Calculated properties

LaAgSb2 in P4/nmm, No. 129 | LDA (remark: doubtful) | mean density of states in a window of roughly ±0.2 eV centred on EF 0.258 states/eV per atom
Pb3NBi in Pm-3m | LAK (remark: doubtful) | mean density of states in a window of roughly ±0.2 eV centred on EF 0.492 states/eV per atom
cadmium pyrovanadate (Cd2V2O7) in C2/m, No. 12 | r²SCAN | density ρ 4.71 g/cm3 | energy relative to competing phases -41 meV per atom | cohesive energy (E_coh) 5.02 eV atom⁻¹
GdZnTl in P63/mmc, No. 194 | r²SCAN | maximum on-site magnetic moment 7.27 μB | volume magnetization μ0M 1.25 T | Fermi-level spin polarization magnitude 7 % | lowest energy among non-FM spin configurations, referenced to FM 3 meV per magnetic atom
Rb2NiSb2 in Cmcm, No. 63 | r²SCAN+rVV10 | density ρ 4.73 g/cm3 | energy relative to competing phases 33 meV per atom | cohesive energy (E_coh) 2.85 eV atom⁻¹
alpha-quartz beryllium fluoride | PET-OMAD-S (machine-learned potential) | bulk modulus K 19 GPa [observed: BeF2 (amorphous): bulk modulus 19 GPa (adiabatic)]
MgZrTeO6 in P321, No. 150 | DD-r²SCANH with spin-orbit coupling | calculated bandgap 6.3 eV
GeAsP in Pmc21, No. 26 | r²SCAN+rVV10 | E_f 0.0 eV atom⁻¹
Nb3SnB4 in P-6m2 | PET-OMAD, quasi-harmonic to first order (on a structure that the potential relaxed and DFT didn't) | average linear thermal expansion coefficient at 300 K (machine-learning potential) 7.5 ppm/°C | a-axis CTE at 300 K (MLIP) 6.2 ppm/°C | linear thermal expansion coefficient along the b axis at 300 K from a machine-learned potential 6.2 ppm/°C | thermal expansion coefficient along the c axis at 300 K from a machine-learned potential 10.1 ppm/°C
CoFe4GeO8 in Imm2, No. 44 | r²SCAN+U | E_f -1.6 eV atom⁻¹
NiSi2 in Fm-3m, +3% shear strain between [001] and [110] | GFN1-xTB (tight binding) | E(ε) − E(0) 0.980 meV per atom | τ_shear 0.561 GPa
ordered Ba0.5Sr0.5Si2 in P-3m1, No. 164, no spin | r²SCAN | atomic volume 24 A^3/atom
PbPtI6 in C2/c | r²SCAN+rVV10 | calculated bandgap 0.7 eV
SrReO3 in R-3c, No. 167, transition: Néel | PBE linear response, Monte Carlo | linear-response Néel temperature TN 957 K
LuTiRu2 in Fm-3m, No. 225 | PET-OMAD-S (machine-learned potential) | G_VRH 60.31 GPa | Young's modulus (Voigt–Reuss–Hill average) 161.6 GPa | frequency of the highest optical mode at Γ in the computed cell 197.5 cm⁻¹ | formation energy referenced to the Pm-3m phases of LuRu and TiRu 77.50 meV per atom | polycrystalline Poisson's ratio ν (Hill average) 0.339 | longitudinal sound speed in the polycrystalline material 4.717 km s⁻¹
ordered Mg0.5Zn0.5Te in P-4m2, No. 115, +0.5% biaxial strain in the (001) plane | PBEsol (remark: without LO-TO splitting) | highest Γ-point phonon frequency 272 cm⁻¹